Calculated properties

Calculations on Cu1 F4 Fe1 [P21/c, No. 14] with r²SCAN+U yield a magnetic moment of 0.00 μB/formula unit.